{"compound": "cubic ZnRhTi2", "space_group": "Fm-3m, No. 225", "system": "same cell size and shape as Sc2RhZn", "method": "LAK", "DOS within ~0.2 eV of EF [states/eV per atom]": 1.171, "average band velocity magnitude at EF [10⁵ m/s]": 2.275}
{"compound": "trigonal WNbS3Se", "space_group": "P3m1, No. 156", "method": "DFT-LDA", "DOS within ~0.2 eV of EF [states/eV per atom]": 0.468}
{"compound": "tetragonal Au3RhV4", "space_group": "I4/mmm, No. 139", "method": "AM05", "DOS within ~0.2 eV of EF [states/eV per atom]": 0.965}
{"compound": "monoclinic Ni4InCo", "space_group": "Pm, No. 6", "method": "r2SCAN meta-GGA", "DOS within ~0.2 eV of EF [states/eV per atom]": 0.918, "spin polarisation in the vicinity of the Fermi level [%]": -61.87, "largest local magnetic moment (spin contribution) [μB]": 1.942}
{"compound": "cubic HgRbBr3", "space_group": "Pm-3m, No. 221", "system": "same cell size and shape as CsHgBr3", "method": "optB86b-vdW", "DOS within ~0.2 eV of EF [states/eV per atom]": 0.185}
{"compound": "tetragonal CuZn5", "space_group": "P4/mmm, No. 123", "system": "same cell size and shape as Ag5Cu", "method": "HSE06 hybrid DFT", "DOS within ~0.2 eV of EF [states/eV per atom]": 0.304}
{"compound": "trigonal Co2Fe3", "space_group": "P-3m1, No. 164", "method": "DFT (PBEsol)", "DOS within ~0.2 eV of EF [states/eV per atom]": 0.674, "spin polarisation in the vicinity of the Fermi level [%]": -53.34, "largest local magnetic moment (spin contribution) [μB]": 2.724}
{"compound": "rhombohedral NiCo2Fe5", "space_group": "R3m, No. 160", "method": "DFT (PBEsol)", "DOS within ~0.2 eV of EF [states/eV per atom]": 1.064, "spin polarisation in the vicinity of the Fermi level [%]": -58.92, "largest local magnetic moment (spin contribution) [μB]": 2.633}
{"compound": "trigonal GaLaSi2", "space_group": "P-3m1, No. 164", "system": "same cell size and shape as LaAlSi2", "method": "DFT (PBEsol)", "DOS within ~0.2 eV of EF [states/eV per atom]": 0.412}
{"compound": "tetragonal AgCoBa2C", "space_group": "P4/mmm, No. 123", "system": "pressurized to 3 GPa", "method": "vdW-DF2", "DOS within ~0.2 eV of EF [states/eV per atom]": 0.635}
{"compound": "tetragonal HgPdYGe2", "space_group": "I-4m2, No. 119", "system": "same cell size and shape as YPdZnGe2", "method": "HSE06 hybrid DFT", "DOS within ~0.2 eV of EF [states/eV per atom]": 0.164}
{"compound": "Zr2RuN3", "space_group": "P-3m1", "method": "WC", "DOS within ~0.2 eV of EF [states/eV per atom]": 0.366}
{"compound": "ZrZnAl2", "space_group": "P4/mmm", "system": "on the lattice of ZrAuAl2", "method": "SCAN", "DOS within ~0.2 eV of EF [states/eV per atom]": 0.251}
{"compound": "orthorhombic InZn2CdSr", "space_group": "Imm2, No. 44", "method": "r2SCAN meta-GGA", "DOS within ~0.2 eV of EF [states/eV per atom]": 0.437, "orientationally averaged unscreened plasma frequency [eV]": 6.057, "(ρλ)_avg over directions [10⁻¹⁶ Ω m²]": 12.14}
{"compound": "TiCu2Ir", "space_group": "Fm-3m", "method": "r2SCAN-L", "DOS within ~0.2 eV of EF [states/eV per atom]": 1.477, "average band velocity magnitude at EF [10⁵ m/s]": 2.103}
{"compound": "CsF2", "system": "(001) slab, ca. 11 Å thick", "method": "v2-sregTM", "remark": "doubtful: the average over energy may be far from the value at the Fermi level itself, and can even change the other way", "DOS within ~0.2 eV of EF [states/eV per atom]": 0.964}